orthorhombic TiFeSb (Pnma, #62) / DFT (r2SCAN) / n(Sb 5p) per atom summed over filled states: 3.9 / mean energy of the filled antimony 5p states measured from the Fermi level: -4.32 eV